{"compound": "tetragonal BaSm2PtO5", "space_group": "P4/mbm", "system": "O_{i} center, growth conditions giving the lowest defect formation energy", "method": "r²SCAN with HSE06 band edges", "remark": "further charges may be stable", "formation energy with Fermi level at valence band top (charge 0) [eV]": 1.91, "formation energy with Fermi level at valence band top (charge -1) [eV]": 3.41, "formation energy with Fermi level at valence band top (charge -2) [eV]": 6.07}
{"compound": "filled skutterudite CeFe4P12", "space_group": "Im-3", "method": "r2SCAN meta-GGA", "hole Frohlich coupling": 0.324, "hole polaron binding [meV]": 12, "hole polaron mass [m_e]": 0.87, "mean longitudinal polar phonon [meV]": 37}
{"compound": "Pd6AuSn2", "space_group": "C2/m", "method": "r2SCAN meta-GGA", "states at the Fermi level [per eV per atom]": 0.35}
{"compound": "Y2Si2O7(110) (thortveitite structure)–CuPd(110) interface", "method": "r²SCAN+rVV10 with HSE06 band edges", "electron barrier [eV]": 2.92}
{"compound": "MnCoNiIn", "space_group": "F-43m", "method": "r2SCAN meta-GGA", "unscreened plasma energy of free electrons [eV]": 5.93, "lowest plasmon [eV]": 13.88, "plasmonic quality −ε1/ε2 at 633 nm": 0.18, "sunlight absorbed by an opaque piece [%]": 44, "daylight through a 10 nm film [%]": 30, "mean interband ε2 from 800 to 2500 nm": 6.8}
{"compound": "orthorhombic ScRh4Ge2", "space_group": "Pnma", "method": "r2SCAN meta-GGA", "states at the Fermi level per eV per atom of its element (Sc 3d)": 0.26, "states at the Fermi level per eV per atom of its element (Rh 4d)": 0.50, "states at the Fermi level per eV per atom of its element (Ge 4s)": 0.021, "states at the Fermi level per eV per atom of its element (Ge 4p)": 0.16}
{"compound": "tetragonal YScV2O8", "space_group": "I-4m2", "method": "r2SCAN meta-GGA", "nearest neighbours (V–O) [Å]": 1.70, "nearest neighbours (Sc–O) [Å]": 2.20, "nearest neighbours (Y–O) [Å]": 2.25}
{"compound": "Ga6As3P2Sb", "space_group": "Cm", "system": "+3% uniaxial strain along [001], other dimensions held", "method": "r2SCAN meta-GGA", "mean distance to the nearest neighbour [Å]": 2.446, "shortest distance from As to its first shell of neighbours [Å]": 2.388, "longest distance from As to its first shell of neighbours [Å]": 2.624}
{"compound": "monoclinic ordered LiGe0.5Si0.5VO5", "space_group": "Pm", "method": "r2SCAN meta-GGA", "energy above hull [meV/atom]": 51, "cohesive energy [eV/atom]": 5.53, "density [g/cm³]": 3.36}
{"compound": "tetragonal TiVAu", "space_group": "P4/nmm", "method": "r2SCAN meta-GGA", "mean spins with what they induce (V) [μB]": 1.84}
{"compound": "Ag2InGaTe4", "space_group": "I-42m", "method": "r²SCAN+rVV10 shifted to the HSE06 gap", "calculated onset above band gap [eV]": 0.03, "onset of direct absorption at 10 per μm [eV]": 1.79, "direct absorption at 589 nm [per μm]": 14, "efficiency of an ideal solar cell 0.5 μm thick by direct absorption [%]": 20.1}
{"compound": "clinohedrite (CaZnSiO4·H2O)", "system": "calculated at 300 K", "method": "r2SCAN meta-GGA", "lattice thermal conductivity within one 100 nm grain (a) [W/(m K)]": 3.3, "lattice thermal conductivity within one 100 nm grain (b) [W/(m K)]": 2.3, "lattice thermal conductivity within one 100 nm grain (c) [W/(m K)]": 3.6}
{"compound": "tetragonal GeSe", "space_group": "I4/m", "method": "r²SCAN+rVV10", "mean electron mass [m_e]": 0.32}
{"compound": "film of trigonal Ge2Sb2Te5(0001) on orthorhombic KCuO2(010)", "method": "r²SCAN+rVV10 with HSE06 band edges", "valence offset (film less substrate) [eV]": 0.883, "conduction offset (film less substrate) [eV]": -1.73}
{"compound": "orthorhombic LaAgAs2", "space_group": "Fmm2", "method": "r2SCAN meta-GGA", "reflectance (450 nm) [%]": 47, "reflectance (550 nm) [%]": 44, "reflectance (633 nm) [%]": 42, "reflectance (650 nm) [%]": 42}
{"compound": "rhombohedral Sr6YAl(BO3)6", "space_group": "R-3", "method": "r2SCAN meta-GGA", "highest phonon frequency [cm-1]": 1375, "highest longitudinal phonon frequency at gamma [cm-1]": 1355, "mean phonon frequency [cm-1]": 483, "Debye temperature of the mean phonon frequency [K]": 926, "widest phonon gap [cm-1]": 261, "zero point energy [meV/atom]": 89.8}